{"formula": "Zr8In", "sg": "I4/mmm, no. 139", "xc": "PBEsol", "lowest optical-branch frequency at the BZ center (negative for an imaginary mode) [cm-1]": 68.57}
{"formula": "Ti4S5Te3", "sg": "P3m1", "case": "on the lattice of Sn4S5Te3", "xc": "rVV10", "lowest optical-branch frequency at the BZ center (negative for an imaginary mode) [cm-1]": -155.2}
{"formula": "ordered BiSbS0.5Se0.5Te2", "sg": "Cm, no. 8", "xc": "r2SCAN+D3(BJ)", "lowest optical-branch frequency at the BZ center (negative for an imaginary mode) [cm-1]": 34.31}
{"formula": "K2CaCl4", "sg": "C2/m, no. 12", "case": "(010) plane strained biaxially by +1%", "xc": "PBEsol", "lowest optical-branch frequency at the BZ center (negative for an imaginary mode) [cm-1]": 70.83, "relative permittivity εr (electronic contribution, averaged over directions)": 2.611, "directionally averaged long-wavelength refractive index": 1.616}